{"formula": "RhF4", "sg": "Cmmm, orthorhombic", "xc": "r2SCAN+rVV10", "Néel temperature [K]": 15, "T_ord (mean field) [K]": 31, "asymptotic Curie temperature [K]": -6.2, "magnon bandwidth [meV]": 22, "spin-wave velocity v_sw (maximum) [km s⁻¹]": 4.5, "lowest magnon velocity [km s⁻¹]": 2.5}
{"formula": "NaRuO2F2", "sg": "P2_1/c, monoclinic", "xc": "DFT (r2SCAN)", "Néel temperature [K]": 303, "T_ord (mean field) [K]": 797, "asymptotic Curie temperature [K]": -873, "magnon bandwidth [meV]": 234, "spin-wave velocity v_sw (maximum) [km s⁻¹]": 70}
{"formula": "TaVCo", "sg": "Imma, orthorhombic", "xc": "DFT (r2SCAN)", "Néel temperature [K]": 72, "T_ord (mean field) [K]": 105, "magnon bandwidth [meV]": 94}
{"formula": "Sr2CoScO5", "sg": "P2_1, monoclinic", "xc": "DFT (r2SCAN)", "Néel temperature [K]": 130, "T_ord (mean field) [K]": 404, "asymptotic Curie temperature [K]": -364, "magnon bandwidth [meV]": 57, "spin-wave velocity v_sw (maximum) [km s⁻¹]": 28, "lowest magnon velocity [km s⁻¹]": 5.0}
{"formula": "Hg2Ru2O7 pyrochlore", "xc": "DFT (r2SCAN)", "Néel temperature [K]": 40, "T_ord (mean field) [K]": 184, "asymptotic Curie temperature [K]": -436, "magnon bandwidth [meV]": 111, "spin-wave velocity v_sw (maximum) [km s⁻¹]": 34, "experimental value": "Néel temperature = 107 K (pyrochlore, coincides with metal-insulator transition)"}
{"formula": "SrCoO3", "sg": "C2221", "xc": "r2SCAN+U", "Néel temperature [K]": 34, "T_ord (mean field) [K]": 56, "asymptotic Curie temperature [K]": 30, "magnon bandwidth [meV]": 54, "spin-wave velocity v_sw (maximum) [km s⁻¹]": 4.3}
{"formula": "Y2CuO4", "sg": "Cmce", "xc": "DFT (r2SCAN)", "Néel temperature [K]": 219, "T_ord (mean field) [K]": 417, "asymptotic Curie temperature [K]": -244, "magnon bandwidth [meV]": 443, "spin-wave velocity v_sw (maximum) [km s⁻¹]": 150}
{"formula": "RbPbCoCl5", "sg": "C2/c, monoclinic", "xc": "r2SCAN+U+rVV10", "Néel temperature [K]": 0.96, "T_ord (mean field) [K]": 2.3, "asymptotic Curie temperature [K]": -3.0, "magnon bandwidth [meV]": 0.46}
{"formula": "Ca2FePt3Si4", "sg": "P-4m2, tetragonal", "xc": "DFT (r2SCAN)", "Néel temperature [K]": 292, "T_ord (mean field) [K]": 436, "asymptotic Curie temperature [K]": -197, "spin-wave velocity v_sw (maximum) [km s⁻¹]": 45}
{"formula": "RbFeF4", "sg": "P4/mbm, tetragonal", "xc": "r2SCAN+U", "Néel temperature [K]": 183, "T_ord (mean field) [K]": 357, "asymptotic Curie temperature [K]": -371, "magnon bandwidth [meV]": 37, "spin-wave velocity v_sw (maximum) [km s⁻¹]": 15, "lowest magnon velocity [km s⁻¹]": 3.7, "experimental value": "RbFeF4 (phase not stated): Néel temperature = 133 K (single crystal, Mössbauer spectroscopy)"}
{"formula": "C8H12MnN10O2", "sg": "Cc, monoclinic", "xc": "r2SCAN+rVV10", "Néel temperature [K]": 5.5, "T_ord (mean field) [K]": 8.8, "asymptotic Curie temperature [K]": -8.8, "magnon bandwidth [meV]": 0.91, "spin-wave velocity v_sw (maximum) [km s⁻¹]": 0.62, "lowest magnon velocity [km s⁻¹]": 0.31}
{"formula": "La2Co2In2C", "sg": "C2/m", "xc": "DFT (r2SCAN)", "remark": "The state that began with all its spins parallel has lost its moments, and lies 5.2 meV per spin above this order in r2SCAN, which is far less than parallel spins do in the model. So its spins don't follow the model, and none of these values can be relied on", "Néel temperature [K]": 61, "magnon bandwidth [meV]": 165, "spin-wave velocity v_sw (maximum) [km s⁻¹]": 71}
{"formula": "BiCrO4", "sg": "Cmmm, orthorhombic", "xc": "r2SCAN+U", "Néel temperature [K]": 25, "T_ord (mean field) [K]": 47, "asymptotic Curie temperature [K]": -10, "magnon bandwidth [meV]": 19, "spin-wave velocity v_sw (maximum) [km s⁻¹]": 3.5, "lowest magnon velocity [km s⁻¹]": 1.4}
{"formula": "RhGeO4", "sg": "Cmmm, orthorhombic", "xc": "DFT (r2SCAN)", "Néel temperature [K]": 75, "T_ord (mean field) [K]": 223, "asymptotic Curie temperature [K]": 173, "magnon bandwidth [meV]": 292, "spin-wave velocity v_sw (maximum) [km s⁻¹]": 20}
{"formula": "K3ZnNi2F9", "sg": "P4/mmm, tetragonal", "xc": "r2SCAN+U", "Néel temperature [K]": 120, "T_ord (mean field) [K]": 227, "asymptotic Curie temperature [K]": -238, "magnon bandwidth [meV]": 59, "spin-wave velocity v_sw (maximum) [km s⁻¹]": 23, "lowest magnon velocity [km s⁻¹]": 1.9}
{"formula": "CsCoF3", "sg": "C2/m, monoclinic", "xc": "r2SCAN+U", "Néel temperature [K]": 55, "T_ord (mean field) [K]": 97, "asymptotic Curie temperature [K]": -25, "magnon bandwidth [meV]": 21, "spin-wave velocity v_sw (maximum) [km s⁻¹]": 2.9, "experimental value": "CsCoF3 (R-3m): Néel temperature = 8 K, Curie-Weiss temperature = -60 K"}
{"formula": "Ca2CrTa2O8", "sg": "P-1, triclinic", "xc": "r2SCAN+U", "Néel temperature [K]": 7.4, "T_ord (mean field) [K]": 82, "asymptotic Curie temperature [K]": -85, "magnon bandwidth [meV]": 7.5, "spin-wave velocity v_sw (maximum) [km s⁻¹]": 3.0}
{"formula": "CoWTeO6", "sg": "P2_12_12, orthorhombic", "xc": "r2SCAN+U+rVV10", "Néel temperature [K]": 18, "T_ord (mean field) [K]": 46, "asymptotic Curie temperature [K]": -50, "magnon bandwidth [meV]": 7.9, "spin-wave velocity v_sw (maximum) [km s⁻¹]": 3.1}
{"formula": "CrSn2F6", "sg": "P-1, triclinic", "xc": "r2SCAN+U+rVV10", "Néel temperature [K]": 1.8, "T_ord (mean field) [K]": 2.5, "asymptotic Curie temperature [K]": -0.54, "magnon bandwidth [meV]": 0.46, "spin-wave velocity v_sw (maximum) [km s⁻¹]": 0.19, "lowest magnon velocity [km s⁻¹]": 0.04}
{"formula": "ZnScCrS4", "sg": "Imma, orthorhombic", "xc": "DFT (r2SCAN)", "Néel temperature [K]": 53, "T_ord (mean field) [K]": 89, "asymptotic Curie temperature [K]": 19, "magnon bandwidth [meV]": 29, "spin-wave velocity v_sw (maximum) [km s⁻¹]": 4.7, "lowest magnon velocity [km s⁻¹]": 2.4}
{"formula": "Bi2NiTiO6", "sg": "R3, rhombohedral", "xc": "r2SCAN+U", "Néel temperature [K]": 6.2, "T_ord (mean field) [K]": 7.3, "asymptotic Curie temperature [K]": 0.19, "magnon bandwidth [meV]": 2.4, "spin-wave velocity v_sw (maximum) [km s⁻¹]": 0.86, "lowest magnon velocity [km s⁻¹]": 0.65}
{"formula": "Tl2MnGaO6", "sg": "P1, triclinic", "xc": "DFT (r2SCAN)", "Néel temperature [K]": 26, "T_ord (mean field) [K]": 36, "asymptotic Curie temperature [K]": 10, "magnon bandwidth [meV]": 7.6, "spin-wave velocity v_sw (maximum) [km s⁻¹]": 1.8, "lowest magnon velocity [km s⁻¹]": 0.83}
{"formula": "NaGdMgWO6", "sg": "P21", "xc": "DFT (r2SCAN)", "Néel temperature [K]": 1.8, "T_ord (mean field) [K]": 4.3, "asymptotic Curie temperature [K]": -3.4, "magnon bandwidth [meV]": 0.35, "spin-wave velocity v_sw (maximum) [km s⁻¹]": 0.13}
{"formula": "Tl2Cu(CO3)2", "sg": "P2_1/c, monoclinic", "xc": "r2SCAN+U", "Néel temperature [K]": 1.6, "T_ord (mean field) [K]": 17, "asymptotic Curie temperature [K]": -13, "magnon bandwidth [meV]": 5.9, "spin-wave velocity v_sw (maximum) [km s⁻¹]": 2.0}
{"formula": "VNiPd2", "sg": "I4/mmm, tetragonal", "xc": "DFT (r2SCAN)", "Néel temperature [K]": 310, "T_ord (mean field) [K]": 402, "magnon bandwidth [meV]": 401, "lowest magnon velocity [km s⁻¹]": 65}
{"formula": "Fe2SnBr8", "sg": "C2/m, monoclinic", "xc": "r2SCAN+U+rVV10", "Néel temperature [K]": 27, "T_ord (mean field) [K]": 57, "asymptotic Curie temperature [K]": -116, "magnon bandwidth [meV]": 6.0, "spin-wave velocity v_sw (maximum) [km s⁻¹]": 3.1, "lowest magnon velocity [km s⁻¹]": 1.9}